DFT results

orthorhombic Ta3B4 (space group Immm); DFT-r2SCAN; interband part of Im ε(ω) at a photon energy of 0.5 eV 57; interband part of Im ε(ω) at a photon energy of 0.75 eV 41; interband part of Im ε(ω) at a photon energy of 1 eV 34; interband part of Im ε(ω) at a photon energy of 1.25 eV 26; interband part of Im ε(ω) at a photon energy of 1.5 eV 22; interband part of Im ε(ω) at a photon energy of 2 eV 18
orthorhombic Pd3Pt2Zn3 (space group Immm); DFT-r2SCAN; interband part of Im ε(ω) at a photon energy of 3 eV 10; interband part of Im ε(ω) at a photon energy of 5 eV 6.0
hexagonal TiNbCP (space group P-6m2); DFT-r2SCAN; interband part of Im ε(ω) at a photon energy of 0.5 eV 63; interband part of Im ε(ω) at a photon energy of 0.75 eV 47; interband part of Im ε(ω) at a photon energy of 1 eV 41; interband part of Im ε(ω) at a photon energy of 1.25 eV 33; interband part of Im ε(ω) at a photon energy of 1.5 eV 30; interband part of Im ε(ω) at a photon energy of 2 eV 22
tetragonal Ti2SiAs3 (space group P-4m2); DFT-r2SCAN; interband part of Im ε(ω) at a photon energy of 0.5 eV 25; interband part of Im ε(ω) at a photon energy of 0.75 eV 24; interband part of Im ε(ω) at a photon energy of 1 eV 19; interband part of Im ε(ω) at a photon energy of 1.25 eV 16; interband part of Im ε(ω) at a photon energy of 1.5 eV 17; interband part of Im ε(ω) at a photon energy of 2 eV 26
Sc2PdAl6 (space group P-3m1); DFT-r2SCAN; interband part of Im ε(ω) at a photon energy of 3 eV 16; interband part of Im ε(ω) at a photon energy of 5 eV 8.5
tetragonal AgO (space group P4_2/mmc); DFT-r2SCAN; interband part of Im ε(ω) at a photon energy of 0.5 eV 16; interband part of Im ε(ω) at a photon energy of 0.75 eV 36; interband part of Im ε(ω) at a photon energy of 1 eV 10; interband part of Im ε(ω) at a photon energy of 1.25 eV 2.3; interband part of Im ε(ω) at a photon energy of 1.5 eV 0.74; interband part of Im ε(ω) at a photon energy of 2 eV 0.47
monoclinic Hf2Bi (space group C2/m); DFT-r2SCAN; interband part of Im ε(ω) at a photon energy of 3 eV 20; interband part of Im ε(ω) at a photon energy of 5 eV 11
BaZn3 (space group Pmmn); DFT-r2SCAN; interband part of Im ε(ω) at a photon energy of 3 eV 12; interband part of Im ε(ω) at a photon energy of 5 eV 3.6